First-principles data

## MgO [Fm-3m], N on O's site next to Na on Mg's site
HSE results
metastable charge-state transition level (2+/3+) referenced to the VBM: 0.92 eV
metastable charge-state transition level (2+/3+) under the CBM: 5.62 eV
metastable charge-state transition level (1+/2+) referenced to the VBM: 0.83 eV
metastable charge-state transition level (1+/2+) under the CBM: 5.71 eV
metastable charge-state transition level (0/1+) referenced to the VBM: 0.68 eV
metastable charge-state transition level (0/1+) under the CBM: 5.86 eV

## tantalum silicon titanium yttrium oxide glass (Si/(Ta+Si+Ti+Y) = 0.35, Ti/(Ta+Si+Ti+Y) = 0.1, Y/(Ta+Si+Ti+Y) = 0.1)
a learned potential results
mass density ρm: 4.893 g/cm^3
atomic density: 66.960 atoms/nm³
coordination number averaged over all cations: 5.004

## β-tungsten disilicide
PET-MAD-S 1.6+D3(BJ) (machine-learned potential) results
lowest zone-centre optic mode frequency (negative when imaginary): 156.4 1/cm

## S₃Y₆Zn₂ [C2/m]
r²SCAN results
mean net atomic charge of Y from Bader analysis: 1.51 e
mean net atomic charge of Zn from Bader analysis: -1.96 e
mean net atomic charge of S from Bader analysis: -1.72 e

## Ba₂GaRh₂ [R3̄m]
r²SCAN+rVV10 results
dNN(Rh–Ga): 2.57 Å
dNN(Ba–Rh): 3.06 Å

## ordered In₀.₄Al₀.₆P₀.₈Sb₀.₂ [R3m]
GGA-PBEsol results
electron effective mass: 0.12 mₑ

## B₄Ba₂O₁₁Sc₂ [C2/c]
r²SCAN results
E above hull: 0.0 meV atom⁻¹
energy of cohesion: 6.75 eV atom⁻¹
D_calc: 4.14 g/cm^3

## CaCu4In [F-43m], Sr substituting for Ca, 1 in 4
SevenNet-l3i5 (machine-learned potential) results
substitution energy: 0.6 eV